DFT results

formula & space group & method & remark & result \\
\hline
CsRbK2ZnP2 & R3m & DFT (LDA) & - & unit cell volume (hexagonal axes) 731.5 Å³; number of atoms in the cell 21; volume per atom 34.83 Å³ \\
InGa3PSb2As & Pmm2 & hybrid DFT (HSE06) & - & conventional cell volume (8 atoms) 212.2 Å³ \\
NaKSe (sodium potassium selenide) & R$\bar{3}$m, rhombohedral & hybrid DFT (HSE06) & - & unit cell volume (hexagonal axes) 629.1 Å³; number of atoms in the cell 18; volume per atom 34.95 Å³ \\
Sc$_{12}$AlSn$_{3}$ intermetallic & P4/mmm, tetragonal & DFT (r2SCAN) & - & unit-cell volume (16 atoms) 362.9 Å³; volume per atom 22.68 Å³ \\
Lu$_{2}$OsB$_{6}$ (lutetium osmium boride) & Pbam, orthorhombic & DFT (r2SCAN) & - & unit cell volume 366.1 Å³; number of atoms in the cell 36 \\
MoHfSe4 & Cm & HSE06+D3(BJ) & - & conventional cell volume 247.9 Å³; number of formula units Z 2 \\
Ba$_{2}$AuCu intermetallic & Amm2, orthorhombic & PET-MAD-S 1.6 (machine-learned potential) & - & cell volume (8 atoms) 258.6 Å³ \\
Mg2CdHgZnS5 & Cm & hybrid DFT (HSE06) & - & unit-cell volume 464.6 Å³; number of atoms in the cell 20 \\
Mg$_{4}$IrCu$_{3}$ intermetallic & P4/mmm, tetragonal & DFT (r2SCAN) & - & unit cell volume 120.3 Å³; number of atoms in the cell 8 \\
KScHf2O6 & Pmm2 & DFT (PBE) & doubtful & unit-cell volume (10 atoms) 144.7 Å³; volume per atom 14.47 Å³ \\
IrOF3 & Cc & DFT (r2SCAN) & - & conventional cell volume (20 atoms) 242.0 Å³; volume per atom 12.10 Å³ \\
BaAlGaSe$_{4}$ (barium aluminum gallium selenide) & Ama2, orthorhombic & r2SCAN+D3(BJ) & - & conventional cell volume (Z = 4) 802.7 Å³ \\